| Crystal | Space group | Theory | Result | lab value |
|---|---|---|---|---|
| BaW4N5 | P4/mmm | r²SCAN+rVV10 | shear modulus 153 GPa; Young's modulus E 367 GPa | - |
| Y12Co5Sb | Immm | r²SCAN | shear modulus 31.3 GPa; Young's modulus E 79.4 GPa; Poisson's ratio 0.27; density 5.50 g cm⁻³; K 56.5 GPa; A^U 0.05 | - |
| Pd5Si | C2/m | r²SCAN | shear modulus 46.7 GPa; Young's modulus E 129 GPa; Poisson's ratio 0.38; density 10.7 g cm⁻³; K 175 GPa; A^U 1.0 | Pd5Si (monoclinic, P21): density 10.76 g/cm³ (calculated from X-ray cell) |
| SrCo2(AsO4)2 | P-1 | r²SCAN+U | shear modulus 35.5 GPa; Young's modulus E 91.7 GPa; Poisson's ratio 0.29; density 4.81 g cm⁻³; K 66.2 GPa; A^U 1.1 | - |
| CaZr4Rh5 | P4/mmm | r²SCAN | shear modulus 39.4 GPa; Young's modulus E 107 GPa; Poisson's ratio 0.35; density 8.31 g cm⁻³; K 122 GPa; A^U 0.10 | - |
| HfZrSi4 | Amm2 | r²SCAN | shear modulus 102 GPa; Young's modulus E 243 GPa; Poisson's ratio 0.20; density 6.42 g cm⁻³; K 130 GPa; A^U 0.30 | - |
| MgSnN2 | Pna21 | r²SCAN+rVV10 | shear modulus 66 GPa; Young's modulus E 170 GPa | - |
| MnFeCo6 | Amm2 | r²SCAN | shear modulus 107 GPa; Young's modulus E 270 GPa; Poisson's ratio 0.26; density 8.49 g cm⁻³; K 191 GPa; A^U 0.89 | - |
| Hf3ZrIn2C2 | P3m1 | r²SCAN | shear modulus 98.5 GPa; Young's modulus E 238 GPa; Poisson's ratio 0.21; density 10.3 g cm⁻³; K 135 GPa; A^U 0.06 | - |
| Ti10Sn3Sb3 | P-62m | r²SCAN+rVV10 | shear modulus 42 GPa; Young's modulus E 113 GPa | - |
| Sc4HfAu5 | P4/mmm | r²SCAN | shear modulus 40.1 GPa; Young's modulus E 108 GPa; Poisson's ratio 0.35; density 11.5 g cm⁻³; K 122 GPa; A^U 0.65 | - |
| Mn2NiPtSb2 | R3m | r²SCAN | shear modulus 43.3 GPa; Young's modulus E 115 GPa; Poisson's ratio 0.33; density 9.08 g cm⁻³; K 114 GPa; A^U 0.16 | - |
| FeRh5Pd2 | I4/mmm | r²SCAN | shear modulus 104 GPa; Young's modulus E 272 GPa; Poisson's ratio 0.31; density 11.7 g cm⁻³; K 233 GPa; A^U 0.72 | - |
| Li3TiN2 | Ia-3 | r²SCAN | shear modulus 73 GPa; Young's modulus E 180 GPa | - |
| SrMg2Zn2In2 | R-3m | r²SCAN | shear modulus 33.1 GPa; Young's modulus E 79.5 GPa; Poisson's ratio 0.20; density 4.87 g cm⁻³; K 43.1 GPa; A^U 0.29 | - |
| TaNb2Mo | F-43m | r²SCAN | shear modulus 38.0 GPa; Young's modulus E 107 GPa; Poisson's ratio 0.41; density 11.1 g cm⁻³; K 206 GPa; A^U 1.7 | - |
| BaIr2GaSn | P4/nmm | r²SCAN | shear modulus 38.4 GPa; Young's modulus E 103 GPa; Poisson's ratio 0.34; density 10.8 g cm⁻³; K 108 GPa; A^U 0.13 | - |
| GdAl23ZrSi5O48 | Pm | r²SCAN | shear modulus 104 GPa; Young's modulus E 263 GPa | - |
| CoRh | P4/mmm | r²SCAN | shear modulus 95.1 GPa; Young's modulus E 250 GPa; Poisson's ratio 0.31; density 10.5 g cm⁻³; K 224 GPa; A^U 1.7 | - |
| LiBe2AlO4 | P3m1 | r²SCAN | shear modulus 138 GPa; Young's modulus E 331 GPa | - |
| NbRhS4 | Pmn21 | r²SCAN+rVV10 | shear modulus 23.5 GPa; Young's modulus E 60.3 GPa; Poisson's ratio 0.28; density 4.67 g cm⁻³; K 35.0 GPa; A^U 8.1 | - |
| SrGe3S4 | Pm | r²SCAN | shear modulus 26.1 GPa; Young's modulus E 64.3 GPa; Poisson's ratio 0.23; density 4.02 g cm⁻³; K 39.1 GPa; A^U 1.0 | - |
| Eu2O2S | P-3m1 | r²SCAN | shear modulus 56.3 GPa; Young's modulus E 143 GPa; Poisson's ratio 0.27; density 6.95 g cm⁻³; K 103 GPa; A^U 0.12 | density 7.04 g/cm³ (hexagonal) |
| Mn5Fe3 | Cmmm | r²SCAN | shear modulus 66 GPa; Young's modulus E 168 GPa | - |